{"formula": "Ir7Sn", "sg": "Fm-3m", "xc": "GFN1-xTB (tight binding)", "unit cell volume (Z = 4) [Å³]": 475.8, "volume per atom [Å³]": 14.87}
{"formula": "Ga3AlSb4", "sg": "I-42m", "xc": "r2SCAN+rVV10", "unit cell volume (16 atoms) [Å³]": 458.2}